We ran r2SCAN+U on copper manganese oxide (CuMn2O4) (Imma, No. 74) and found that its electron effective mass for density of states calculations is 0.31 m₀, its effective density of states for electrons at T = 300 K is 4.2e+18 per cm³, its energy distance to the next-lowest conduction band with the same spin orientation is 0.46 eV, its exchange splitting between the conduction band minima of the two spin channels is 1.30 eV, its effective hole mass is 2.4 m₀ and its mh* (DOS) is 2.1 m₀.
We ran HSE06 on Ti2Ru3Ir3Al4 (Imm2) and found that its electronic DOS in a window of about ±0.4 eV centered on the Fermi energy is 0.175 states/eV per atom.
When the (011) surface of Au2InSn (Pmmn) (ending in Sn over 2 Au) is calculated with r²SCAN, the tensile surface stress τ averaged over in-plane directions is 1.6 N/m.
We ran r²SCAN on intermetallic W31Ru (Fm-3m, No. 225) (ISPIN = 1) and found that its volume per atom is 15.8 Å^3/atom.
When intermetallic CaLa2Cu2 (P4/mbm, No. 127) is calculated with r²SCAN, the real relative permittivity (n² − k²) at 633 nm is -8.2 and the ε″(633 nm) is 11.
We ran r²SCAN on SrPd4Bi (F-43m) and found that its imaginary part of the interband dielectric function at 3 eV is 11 and its imaginary part of the interband dielectric function at 5 eV is 6.1.
When intermetallic BaNi2Al (Pmmn, No. 59) is calculated with r²SCAN, the compression modulus is 56 GPa.
When ZnNi2O4 (I41/amd) is calculated with r2SCAN+U, the modulus of rigidity (G) is 69.3 GPa, the Young's modulus of elasticity is 184 GPa, the Poisson's ratio (μ) is 0.33, the crystallographic density Dx is 5.93 g cm⁻³, the hydrostatic bulk modulus is 182 GPa and the universal elastic anisotropy index is 0.73.
When I-42d MgGeAs2 (001) on top of F-43m InAs (100) is calculated with r2SCAN+rVV10, the closest approach of atoms across the junction is 2.45 angstrom.
When amorphous As–Sb–Se (23 at.% As, 34 at.% Sb and 43 at.% Se) is calculated with r2SCAN with HSE06's shift (remark: a learned potential made the glass; this method failed a lab check: Tauc gap, between like materials), the calculated Eg (Tauc) is 1.008 eV.
When B14Se5 (P21/m, No. 11) is calculated with r2SCAN+rVV10, the modulus of rigidity (G) is 63 GPa and the Young's modulus of elasticity is 153 GPa.
We ran MACE-MPA-0+D3(BJ) (machine-learned potential) on PtZr2S3Se3 (R3) and found that its lowest zone-centre optic mode frequency (negative when imaginary) is 45.98 cm^-1.